Computed values

We ran r2SCAN on NiAs-type molybdenum mononitride in P63/mmc, No. 194 and found that its conventional cell volume (4 atoms) is 40.19 Å³.
When HfPdZn2 in P4/mmm is calculated with HISS, the conventional cell volume is 66.01 Å³ and the number of formula units Z is 1.
We ran GFN1-xTB (tight binding) on AlAs5BGa3 in R3m, No. 160 and found that its conventional cell volume (hexagonal axes) is 639.3 Å³ and its number of formula units Z is 3.
We ran r²SCAN+rVV10 on C18H3BF12 in Aea2, No. 41 and found that its conventional cell volume is 1531 Å³ and its number of atoms in the cell is 136.
When GeLaNiSn2 in I4mm, No. 107 is calculated with PBEsol, the conventional cell volume (Z = 2) is 215.9 Å³.
We ran BLYP+D3 on C2LiS2 in C2/m, No. 12 and found that its conventional cell volume (20 atoms) is 366.5 Å³ and its volume per atom is 18.33 Å³.
When CoGaNbS4 in P21/m, No. 11 is calculated with r²SCAN+rVV10, the conventional cell volume (14 atoms) is 271.3 Å³ and the volume per atom is 19.38 Å³.
We ran SevenNet-l3i5 (machine-learned potential) on CaAgAs in P63mc and found that its conventional cell volume is 135.6 Å³ and its number of atoms in the cell is 6.
We ran PET-OMat-S (machine-learned potential) on CuNiPdZn in F-43m, No. 216 and found that its conventional cell volume is 205.8 Å³ and its number of atoms in the cell is 16.
We ran r²SCAN+U on FrHMnO10P3 in C2, No. 5 and found that its conventional cell volume (32 atoms) is 474.2 Å³.
We ran PET-OMAD-S (machine-learned potential) on Al3PSb2 in I-4m2, No. 119 and found that its conventional cell volume (Z = 2) is 310.8 Å³.
We ran r2SCAN on C2Re3 in P63/mmc, No. 194 and found that its conventional cell volume (10 atoms) is 108.9 Å³ and its volume per atom is 10.89 Å³.
We ran PBE on L10 CuNi in P4/mmm, No. 123 and found that its conventional cell volume (2 atoms) is 22.70 Å³.
When MoNi4Pt4 in I4/mmm, No. 139 is calculated with PBEsol, the conventional cell volume (Z = 2) is 236.5 Å³ and the volume per atom is 13.14 Å³.
We ran r²SCAN+rVV10 on AgAlCo2Te4 in I-42m, No. 121 (remark: not the ground state; doubtful) and found that its conventional cell volume is 412.7 Å³ and its number of formula units Z is 2.
When Fe2SiSn in P4/mmm, No. 123 is calculated with MS-B86bl, the conventional cell volume (4 atoms) is 50.14 Å³ and the volume per atom is 12.54 Å³.
We ran r2SCAN on Cr5GeRh6 in Immm, No. 71 and found that its conventional cell volume (24 atoms) is 326.9 Å³.
We ran r2SCAN on C4Mo5Si in P-6m2, No. 187 and found that its conventional cell volume is 112.0 Å³, its number of formula units Z is 1 and its volume per atom is 11.20 Å³.
We ran r²SCAN+rVV10 on F8NbRh in R-3m, No. 166 and found that its conventional cell volume (hexagonal axes, 30 atoms) is 352.2 Å³ and its volume per atom is 11.74 Å³.
We ran r2SCAN on N4Sc4Ti in R-3m, No. 166 and found that its conventional cell volume (hexagonal axes) is 334.0 Å³ and its number of formula units Z is 3.
We ran r2SCAN on B3CLiO3 in C2, No. 5 and found that its conventional cell volume is 236.8 Å³ and its number of formula units Z is 4.
When Al4N3Sb in Pm, No. 6 is calculated with HSE06, the conventional cell volume is 121.6 Å³ and the number of atoms in the cell is 8.
We ran PBEsol on C7Ge5 in Cm, No. 8 and found that its conventional cell volume (24 atoms) is 293.7 Å³ and its volume per atom is 12.24 Å³.
We ran r²SCAN+rVV10 on Al6AsN5 in P31m, No. 157 and found that its conventional cell volume is 142.3 Å³, its number of formula units Z is 1 and its volume per atom is 11.86 Å³.
When phenakite-type lithium tetrafluoroberyllate is calculated with optB86b-vdW, the conventional cell volume (hexagonal axes, Z = 18) is 1389 Å³.
We ran Stillinger-Weber (force field) on HgSe2Zn in P3m1, No. 156 and found that its conventional cell volume is 101.1 Å³ and its number of atoms in the cell is 4.
When CrIr3Ru2 in Amm2, No. 38 is calculated with SevenNet-0 (machine-learned potential), the conventional cell volume is 165.8 Å³ and the number of formula units Z is 2.
We ran AM05 on Cd3Mg3Se4Te2 in P3m1, No. 156 and found that its conventional cell volume (Z = 1) is 355.2 Å³.
When Al3C3Hf4Ta2 in C2/c, No. 15 is calculated with r2SCAN, the conventional cell volume is 750.2 Å³ and the number of formula units Z is 4.
We ran HSE06 on AlAs2Ga2InN2 in Cm, No. 8 and found that its conventional cell volume (16 atoms) is 272.7 Å³ and its volume per atom is 17.04 Å³.
We ran optB88-vdW on Te in P3121 and found that its conventional cell volume (3 atoms) is 104.1 Å³.
We ran PBEsol on In3IrO in R-3c, No. 167 and found that its conventional cell volume (hexagonal axes, Z = 6) is 522.0 Å³ and its volume per atom is 17.40 Å³.